Simulation summary

r2SCAN meta-GGA run on CaGa4O7 in Pmn21 finished: electron DOS mass mde = 0.37 m₀, effective density of states in the conduction band at room temperature = 5.7e+18 cm⁻³, ΔE to next CB = 0.97 eV, effective mass of holes = 5.3 m₀, m*_DOS,h = 8.3 m₀, hole effective density of states (Nv) at room temperature = 6e+20 cm⁻³
r2SCAN meta-GGA run on CrNi2Pt in No. 123 finished: E_form = -0.2 eV per atom
r2SCAN+rVV10 run on C7H9Cl4Hg2NO(010) surface in No. 2, terminated by Hg over Cl, from the bulk band edges finished: surface ionization energy = 7.4 eV
r2SCAN+rVV10 run on TlAg3Br6Cl2 in No. 12 finished: E_form = -0.5 eV per atom
r2SCAN meta-GGA run on Tl2UV2S6 in No. 12 finished: conduction-band effective mass along b = 1.9 m₀, me* along [101] = 2.2 m₀, effective mass of electrons at an angle of 13° to [10−1] = 12 m₀
r2SCAN+U run on Sn2VF6 in No. 15 finished: absolute value of the spin moment μS at the V site (SOC included) = 2.28 Bohr magnetons
r2SCAN meta-GGA run on CaIr2GeSi in No. 107 finished: free-carrier plasma energy without interband screening = 4.41 eV, minimum unscreened ħω_p over polarizations = 4.02 eV, lowest plasmon energy = 16.60 eV, solar absorptance of an opaque sample = 50 %, visible light transmittance of a 10 nm film = 30 %, width of the photon-energy range with hyperbolic dispersion = 0.00 eV
SevenNet-0 (machine-learned potential) run on TiW2RuN4 in No. 164 finished: E_form = -0.5 eV per atom
r2SCAN meta-GGA run on TiTa2Pt in No. 131 finished: width of the photon-energy range with hyperbolic dispersion = 0.00 eV, average interband ε₂ between 800 and 2500 nm = 53
r2SCAN+rVV10 run on BaAlPbH in No. 156 finished: average net Bader charge per Ba atom = 1.30 e, average net Bader charge per Al atom = 1.36 e, average net Bader charge per Pb atom = -1.82 e, average net Bader charge per H atom = -0.84 e
r2SCAN+U run on LiFe(AsO4)(CO3) in No. 1 finished: average net Bader charge per Li atom = 0.92 e, average net Bader charge per Fe atom = 2.00 e, average net Bader charge per C atom = 2.43 e, average net Bader charge per As atom = 2.85 e, average net Bader charge per O atom = -1.17 e
r2SCAN meta-GGA run on RbOH in No. 11 finished: bulk modulus = 21 GPa